Computed values

Calculations on SrPd2SbAs (P4/nmm) with DFT (r2SCAN) (remark: metallic, and in good metals electrons carry most of the heat) yield a longitudinal sound speed of 3.98 km/s, a transverse sound speed of 1.75 km/s, a mean sound speed of 1.98 km/s, a Debye temperature of 211 K and a minimum lattice thermal conductivity of 0.53 W/(m K).